Computed values

r2SCAN with hybrid band edges predicts that the Si$_{0.8}$Hf$_{0.2}$O$_{1.71}$N$_{0.19}$/4H-SiC interface (remark: a learned potential made the glass) has a valence band discontinuity ΔE$_{v}$ (positive if higher in the semiconductor) of 2.362 eV.

r2SCAN with HSE06 band edges predicts that the HfO$_{2}$/crystalline Mo$_{3}$Ru interface, interfacial oxygen 4.5 nm⁻² (remark: a learned potential made the glass; doubtful) has a φ$_{Bp}$ of 3.536 eV.

r2SCAN with HSE06 band edges predicts that crystalline Ta3WN4 on amorphous Al2O3 (remark: a learned potential made the glass; doubtful) has a φ$_{Bp}$ of 3.877 eV.

r2SCAN with HSE06 band edges predicts that the SiO$_{2}$/AlNi interface (remark: a learned potential made the glass; doubtful) has a φ$_{Bp}$ of 5.12 eV.

r2SCAN with HSE06 band edges predicts that the ZrO$_{2}$/largely disordered AlLu interface, interfacial oxygen 4.5 nm⁻² (remark: a learned potential made the glass; doubtful) has a φ$_{Bp}$ of 4.441 eV.

r2SCAN with HSE06 band edges predicts that the HfO$_{2}$/largely disordered NiZr interface, interfacial oxygen 7 nm⁻² (remark: a learned potential made the glass; doubtful) has a φ$_{Bp}$ of 4.222 eV.

r2SCAN with HSE06 band edges predicts that the Al$_{2}$O$_{3}$/Al$_{3}$Ir interface (remark: a learned potential made the glass; doubtful) has a φ$_{Bp}$ of 4.654 eV.

r2SCAN with HSE06 band edges predicts that the ZrO$_{2}$/crystalline Ru$_{3}$Cr interface, interfacial oxygen 4.5 nm⁻² (remark: a learned potential made the glass; doubtful) has a φ$_{Bp}$ of 3.18 eV.

r2SCAN with HSE06 band edges gives the AlGaN$_{2}$(0001)/IrSi interface (remark: this method failed its lab check) a φ$_{Bp}$ of 3.67 eV.

r2SCAN with HSE06 band edges gives the HfSiO$_{4}$/CoNi interface (remark: a learned potential made the glass; doubtful) a φ$_{Bp}$ of 4.288 eV.

r2SCAN with HSE06 band edges gives the ZrO$_{2}$/Ir$_{3}$Ba interface (remark: a learned potential made the glass; doubtful) a φ$_{Bp}$ of 4.286 eV.

r2SCAN with HSE06 band edges gives the ZrO$_{2}$/crystalline NbAlN$_{2}$ interface, interfacial oxygen 7 nm⁻² (remark: a learned potential made the glass; doubtful) a φ$_{Bp}$ of 3.252 eV.

r2SCAN with HSE06 band edges predicts that the HfSiO$_{4}$/ReRu interface (remark: a learned potential made the glass; doubtful) has a φ$_{Bp}$ of 4.359 eV.

r2SCAN with HSE06 band edges predicts that the ZrO$_{2}$/Al$_{3}$Pt interface (remark: a learned potential made the glass; doubtful) has a φ$_{Bp}$ of 4.261 eV.

r2SCAN with HSE06 band edges gives the HfO$_{2}$/largely disordered IrLu interface, interfacial oxygen 7 nm⁻² (remark: a learned potential made the glass; doubtful) a φ$_{Bp}$ of 4.102 eV.

r2SCAN with HSE06 band edges predicts that the HfO$_{2}$/Y$_{3}$Re interface (remark: a learned potential made the glass; doubtful) has a φ$_{Bp}$ of 4.589 eV.

r2SCAN with HSE06 band edges predicts that the HfO$_{2}$/Zr interface (remark: a learned potential made the glass; doubtful) has a φ$_{Bp}$ of 4.37 eV.

r2SCAN with HSE06 band edges predicts that the ZrO$_{2}$/BiCu interface (remark: a learned potential made the glass; doubtful) has a φ$_{Bp}$ of 3.509 eV.

r2SCAN with HSE06 band edges gives the HfO$_{2}$/largely disordered Ba$_{3}$Hf interface, interfacial oxygen 4.5 nm⁻² (remark: a learned potential made the glass; doubtful) a φ$_{Bp}$ of 4.613 eV.

r2SCAN with HSE06 band edges gives Y3Si5 on AlGaN2(000-1) (remark: this method failed its lab check) a φ$_{Bp}$ of 3.03 eV.

r2SCAN with HSE06 band edges gives the Al$_{2}$O$_{3}$/crystalline Ta$_{3}$TiN$_{4}$ interface, interfacial oxygen 7 nm⁻² (remark: a learned potential made the glass; doubtful) a φ$_{Bp}$ of 2.879 eV.

r2SCAN with HSE06 band edges predicts that the Al$_{2}$O$_{3}$/largely disordered Cr$_{3}$Sr interface, interfacial oxygen 2 nm⁻² (remark: a learned potential made the glass; doubtful) has a φ$_{Bp}$ of 5.096 eV.

r2SCAN with HSE06 band edges predicts that the Al$_{2}$O$_{3}$/crystalline TaV interface, interfacial oxygen 4.5 nm⁻² (remark: a learned potential made the glass; doubtful) has a φ$_{Bp}$ of 4.297 eV.

r2SCAN with hybrid band edges predicts that the Si$_{0.7}$Al$_{0.3}$O$_{1.85}$/4H-SiC interface (remark: a learned potential made the glass) has a valence band discontinuity ΔE$_{v}$ (positive if higher in the semiconductor) of 3.386 eV.

r2SCAN with HSE06 band edges gives largely disordered Ba on amorphous HfO2 with 4.5 O/nm² between them (remark: a learned potential made the glass; doubtful) a φ$_{Bp}$ of 4.671 eV.

r2SCAN with HSE06 band edges predicts that Cd on amorphous ZrO2 (remark: a learned potential made the glass; doubtful) has a φ$_{Bp}$ of 4.11 eV.

r2SCAN with HSE06 band edges predicts that the Al$_{2}$O$_{3}$/largely disordered Y$_{3}$Nb interface (remark: a learned potential made the glass; doubtful) has a φ$_{Bp}$ of 5.031 eV.

r2SCAN with HSE06 band edges gives the ZrO$_{2}$/crystalline V$_{3}$AlC$_{4}$ interface, interfacial oxygen 4.5 nm⁻² (remark: a learned potential made the glass; doubtful) a φ$_{Bp}$ of 4.077 eV.

r2SCAN with HSE06 band edges gives the ZrO$_{2}$/crystalline Mo$_{3}$Ru interface, interfacial oxygen 7 nm⁻² (remark: a learned potential made the glass; doubtful) a φ$_{Bp}$ of 3.349 eV.

r2SCAN with hybrid band edges predicts that the Al$_{0.7}$Mg$_{0.3}$O$_{0.98}$N$_{0.25}$/GaN interface (remark: a learned potential made the glass) has a valence band discontinuity ΔE$_{v}$ (positive if higher in the semiconductor) of 0.807 eV.

r2SCAN+rVV10 with HSE06 band edges predicts that I41/amd YSi2(101) on P21/c Bi2O3(10-1) (remark: this method failed a lab check: a barrier's change between two metals on one substrate) has a φ$_{Bp}$ of 2.56 eV.

r2SCAN with HSE06 band edges gives the HfO$_{2}$/crystalline HfYN$_{2}$ interface, interfacial oxygen 2 nm⁻² (remark: a learned potential made the glass; doubtful) a φ$_{Bp}$ of 4.27 eV.